Calculated properties

CaCd5 (P6/mmm), constrained to the CaAu5 lattice / r2SCAN / mean distance to the nearest neighbour 2.857 Å / mean distance from the Cd site to its first shell of neighbours 2.809 Å